DFT results

MgSiAsP in I2₁2₁2₁, #24 | r2SCAN+rVV10 | volume of the unit cell (Z = 4): 350.6 Å³
Cu₂TeSe in P-6m2, #187 | PBE+U | volume of the unit cell: 77.77 Å³ | number of atoms in the cell: 4 | volume per atom: 19.44 Å³
MgNbPt₂ in Cmmm, #65 | HSE | volume of the unit cell: 125.6 Å³ | number of formula units Z: 2 | volume per atom: 15.70 Å³
Ga5P4As in I-4 | PET-OMat-S+D3(BJ) (machine-learned potential) | volume of the unit cell (20 atoms): 413.5 Å³ | volume per atom: 20.68 Å³
K₂U₇O₂₂ in Pbam, #55 | r²SCAN | volume of the unit cell (Z = 2): 993.9 Å³
InB₃AsPSb₂ in P1, #1 | HSE | volume of the unit cell (Z = 1): 145.7 Å³
Hg₂Cd₄S₃Se₃ in P3m1, #156 | Stillinger-Weber (force field) | volume of the unit cell: 315.8 Å³ | number of formula units Z: 1
Mg₂Cd₃S₂Te₃ in R3m, #160 | r²SCAN | volume of the unit cell (hexagonal axes): 909.5 Å³ | number of atoms in the cell: 30